DFT results

Task: estimate the PET-OMAD-S (machine-learned potential) result for intermetallic TiAuZn$_2$ in Fm$\bar{3}$m, No. 225.
Answer: volume of the unit cell 235.6 Å³ and number of formula units Z 4

Q: What does MACE-MPA-0 (machine-learned potential) give for LiNGeO in R-3?
A: The volume of the unit cell (hexagonal axes, Z = 18) is 954.6 Å³.

Q: What does r2SCAN+U give for iron aluminum vanadium oxide (FeAlVO$_5$) in C2/c, No. 15?
A: The volume of the unit cell is 371.2 Å³ and the number of atoms in the cell is 32.

Q: What does DFT-r2SCAN give for Zr4Co4AlIn in C2/m?
A: The volume of the unit cell (20 atoms) is 328.5 Å³.

Q: What does HSEsol give for yttrium indium oxide (Y$_3$InO$_6$) in R$\bar{3}$, No. 148?
A: The volume of the unit cell (hexagonal axes, 60 atoms) is 844.2 Å³ and the volume per atom is 14.07 Å³.

Task: estimate the r2SCAN+rVV10 result for intermetallic La$_3$Cd$_2$Sn$_4$ in C2/m, No. 12.
Answer: volume of the unit cell 516.0 Å³ and number of atoms in the cell 18

Q: What does DFT-HSE06 give for manganese cobalt germanide (MnCoGe) in P6$_3$/mmc, No. 194 (remark: doubtful)?
A: The volume of the unit cell (6 atoms) is 79.48 Å³.

Task: estimate the rVV10 result for Pb$_4$Ga$_4$GeS$_{12}$ in P$\bar{4}$2$_1$c, No. 114.
Answer: volume of the unit cell (42 atoms) 1019 Å³

Task: estimate the MACE-MPA-0 (machine-learned potential) result for intermetallic CuZr in Cm, No. 8.
Answer: volume of the unit cell (16 atoms) 284.6 Å³

Task: estimate the HSE06+D3(BJ) result for HfZrSnSe6 in R3.
Answer: volume of the unit cell (hexagonal axes, 27 atoms) 657.7 Å³

Q: What does DFT-r2SCAN give for Sr$_3$Mg$_3$N$_2$Sb$_2$ in Fmmm, No. 69?
A: The volume of the unit cell (Z = 4) is 890.4 Å³.

Task: estimate the MACE-MPA-0 (machine-learned potential) result for tungsten nitride (WN) in P6$_3$mc, No. 186.
Answer: volume of the unit cell 48.10 Å³, number of atoms in the cell 4 and volume per atom 12.03 Å³

Q: What does DFT-PBEsol give for greenockite (CdS)?
A: The volume of the unit cell is 99.29 Å³ and the number of formula units Z is 2.

Q: What does DFT-r2SCAN give for Nb4Rh4Bi3Sb in P-43m?
A: The volume of the unit cell (Z = 1) is 248.1 Å³.

Q: What does DFT-r2SCAN give for actinium niobium oxide (AcNbO$_4$) in I4$_1$/a, No. 88?
A: The volume of the unit cell is 367.2 Å³, the number of atoms in the cell is 24 and the volume per atom is 15.30 Å³.

Q: What does PBEsol+D3 give for CuSbBr$_4$ in P2/m, No. 10?
A: The volume of the unit cell is 159.0 Å³, the number of formula units Z is 1 and the volume per atom is 26.50 Å³.

Task: estimate the r2SCAN+D3(BJ) result for GaBNAs in P$\bar{6}$m2, No. 187.
Answer: volume of the unit cell (Z = 1) 64.34 Å³

Q: What does DFT (LDA) give for CsNa$_2$AsSe$_4$ in I$\bar{4}$2m, No. 121?
A: The volume of the unit cell is 473.9 Å³ and the number of atoms in the cell is 16.

Task: estimate the DFT (LDA) result for intermetallic CoPd$_2$Zn in P4mm, No. 99.
Answer: volume of the unit cell 50.87 Å³ and number of atoms in the cell 4

Q: What does DFT-r2SCAN give for S in P3$_2$21, No. 154 (remark: doubtful: it relaxed to a cell whose proportions differ from the given one's by over 8%)?
A: The volume of the unit cell (3 atoms) is 82.11 Å³.

Q: What does DFT-HSE06 give for BaSr$_2$CaMg$_4$Co$_4$Sn$_8$ in I4/mmm, No. 139?
A: The volume of the unit cell is 954.0 Å³ and the number of formula units Z is 2.

Q: What does MACE-MPA-0 (machine-learned potential) give for thallium rubidium tin oxide (TlRbSn$_2$O$_3$) in R$\bar{3}$m, No. 166?
A: The volume of the unit cell (hexagonal axes) is 511.7 Å³, the number of atoms in the cell is 21 and the volume per atom is 24.37 Å³.

Q: What does DFT-PBE give for rutile-type TaO$_2$?
A: The volume of the unit cell is 72.00 Å³ and the number of formula units Z is 2.

Task: estimate the DFT-r2SCAN result for lithium tantalum iridium antimonide (LiTa$_3$Ir$_4$Sb$_4$) in I$\bar{4}$2m, No. 121.
Answer: volume of the unit cell (24 atoms) 474.5 Å³